Mg$_2$Ag$_6$Ga in P$\bar{6}$2m, no. 189 by r2SCAN+rVV10 → unit cell volume (9 atoms) 152.6 Å³, volume per atom 16.96 Å³
GdPt$_3$Si in P4mm, no. 99 by DFT (r2SCAN) → conventional cell volume 89.25 Å³, number of formula units Z 1, volume per atom 17.85 Å³
Ba2Be3O5 in P321 by DFT (r2SCAN) → unit cell volume 137.1 Å³, number of atoms in the cell 10
InGaAlSb$_3$ in P3m1, no. 156 by optB88-vdW → unit cell volume (12 atoms) 391.3 Å³
Ag$_2$HgGeS$_4$ in I$\bar{4}$2m, no. 121 by DFT (r2SCAN) → cell volume V (Z = 2) 370.2 Å³
Pd$_{12}$ZnAl$_3$ in P4/mmm, no. 123 by DFT-PBE → unit cell volume 238.4 Å³, number of atoms in the cell 16, volume per atom 14.90 Å³
MgGePAs in R3m, no. 160 by PET-MAD-S 1.6 (machine-learned potential) → volume of the unit cell (hexagonal axes) 286.4 Å³, number of formula units Z 3
Ga$_2$AsN$_3$ in R3, no. 146 by DFT (r2SCAN) → cell volume (hexagonal axes, Z = 6) 452.2 Å³, volume per atom 12.56 Å³
RbKV$_2$O$_6$ in C2/c, no. 15 by DFT (r2SCAN) → conventional cell volume 710.0 Å³, number of formula units Z 4
spinel AlV$_2$O$_4$ in Fd$\bar{3}$m, no. 227 by DFT (r2SCAN) → unit cell volume (56 atoms) 560.6 Å³
C16H4Br4N4 in P-1 by r2SCAN+D3(BJ) → cell volume 377.9 Å³, number of atoms in the cell 28, volume per atom 13.50 Å³
Hf24ZnGe15 in Imm2 by DFT (r2SCAN) → volume of the unit cell 1499 Å³, number of atoms in the cell 80
YSc3O6 in R-3 by DFT (LDA) → cell volume V (hexagonal axes) 377.9 Å³, number of formula units Z 3, volume per atom 12.60 Å³
In$_5$P$_4$Sb in Imm2, no. 44 by DFT (r2SCAN) → cell volume (20 atoms) 548.5 Å³
ZrNbV$_4$ in F$\bar{4}$3m, no. 216 by optB88-vdW → unit-cell volume (Z = 4) 376.9 Å³
RbAgSi$_2$ in P4/mmm, no. 123 by DFT (r2SCAN) → unit cell volume (4 atoms) 185.7 Å³
YPt2Al2 in P4/nmm by DFT (r2SCAN) → unit cell volume 181.8 Å³, number of atoms in the cell 10
rock-salt NiO by DFT (LDA) (remark: doubtful) → unit cell volume 66.35 Å³, number of formula units Z 4
GeSiC in I-4m2 by DFT-PBEsol → volume of the unit cell (12 atoms) 165.6 Å³, volume per atom 13.80 Å³
L12 ErPt$_3$ by revPBE → conventional cell volume (Z = 1) 69.96 Å³, volume per atom 17.49 Å³
dolomite CaMg(CO3)2 in R-3 by PET-OMATPES (a learned potential that was trained on r2SCAN), at its own relaxed structure and not DFT's → volume of the unit cell (hexagonal axes, 30 atoms) 319.5 Å³
Sc$_2$WO$_5$ in C2/c, no. 15 by r2SCAN+U → volume of the unit cell (32 atoms) 386.2 Å³, volume per atom 12.07 Å³
Zr$_2$N in P4$_2$/mnm, no. 136 by DFT-PBEsol → unit-cell volume (Z = 2) 94.33 Å³
ZrPtSi in Pnma by DFT-PBEsol → unit cell volume 192.8 Å³, number of formula units Z 4